Computed values

crystal & symmetry & case & functional & remark & result \\
\hline
La$_{2}$Ru$_{3}$RhSi$_{4}$ & P$\bar{4}$m2, tetragonal & - & DFT-r2SCAN & - & energy below which phonons contribute half of the electrical resistivity at 77 K 13 meV \\
KRbMg2Bi2 & P4mm & - & DFT-PBEsol & - & lowest optical-branch frequency at the BZ center (negative for an imaginary mode) 53.22 1/cm; average κ$_{L}$ at 300 K 2.059 W/mK; in-plane (⊥ c) lattice thermal conductivity at 300 K 2.708 W/mK; lattice contribution to the c-axis thermal conductivity at 300 K 0.760 W/mK; κ$_{l}$,avg (300 K, no isotope scattering) 2.093 W/mK \\
Pb$_{2}$TeO$_{6}$ & P$\bar{3}$1c, trigonal & - & DFT-r2SCAN & - & average Bader charge of Pb 1.86 e; average Bader charge of Te 3.37 e; average Bader charge of O -1.18 e \\
V$_{5}$Pd & Cmmm, orthorhombic & - & MACE-MPA-0 (machine-learned potential) & - & V/N 13.6 A^3/atom \\
Mg$_{3}$NCl$_{2}$I & Pm, monoclinic & - & rVV10 & - & lowest optical-branch frequency at the BZ center (negative for an imaginary mode) 59.72 1/cm \\
rocksalt magnesium selenide & - & n-type carriers & HSE06 + spin-orbit coupling & - & thermoelectric power at 900 K and a carrier density of 1e+18 cm⁻³ -575 μV K⁻¹; thermoelectric power at 900 K and a carrier density of 1e+19 cm⁻³ -378 μV K⁻¹; thermoelectric power at 900 K and a carrier density of 1e+20 cm⁻³ -191 μV K⁻¹ \\
antimony trisulfide & C2/m, monoclinic & F$_\text{S}$, Wyck. 4i, x/a = 0.43, y/b = 0, z/c = 0.15 & r²SCAN+rVV10 with HSE06 band edges & further charges may be stable & ZPL energy for hole capture by the -1 charge state 1.31 eV; d$_{FC}$ (hole capture, initial charge state -1) 0.73 eV; mean phonon energy E$_{ph}$ for capture of a hole by the -1 charge state 14 meV; Huang–Rhys factor S (lower bound, hole capture, q = -1) 50.8; classical barrier for nonradiative hole capture in charge state -1 0.12 eV; emission peak energy for radiative hole capture in charge state -1 0.58 eV \\
iron oxyfluoride & P2$_{1}$/c, monoclinic & - & r²SCAN+U & - & n(Fe 3d) per atom summed over filled states 5.6; centre of gravity of the occupied Fe 3d states with respect to the top of the valence band -5.28 eV; n(O 2p) per atom summed over filled states 5.1; centre of gravity of the occupied O 2p states with respect to the top of the valence band -2.29 eV; n(F 2p) per atom summed over filled states 5.7; centre of gravity of the occupied F 2p states with respect to the top of the valence band -4.10 eV \\
Nb$_{4}$P$_{5}$ & I4/m, tetragonal & under biaxial strain of +1% in the (001) plane & DFT-PBEsol & - & N(E) within ~0.2 eV of E$_{F}$ 0.529 states/eV per atom; E$_{strained}$ − E$_{unstrained}$ 3.254 meV atom⁻¹; mean in-plane stress (negative in compression) 3.454 GPa \\
C2H4K2N8O2 & P21/c & - & r²SCAN+rVV10 shifted to the HSE06 gap & - & RI (long-wavelength limit) 1.67; electronic contribution to the dielectric constant 2.80; refractive index at a wavelength of 589 nm 1.70; optical birefringence (λ → ∞) 0.202; optical anisotropy Δn (589 nm) 0.220; constringence 36 \\
C$_{12}$H$_{10}$ClFN$_{2}$O$_{2}$ & P$\bar{1}$, triclinic & - & r²SCAN+rVV10 & - & E$_{form}$ -0.27 eV per atom \\
Ba$_{12}$Sb$_{5}$P$_{2}$ & C2/m, monoclinic & - & r²SCAN+rVV10 & - & total DOS at the Fermi energy calculated with SOC 0.18 per eV per atom \\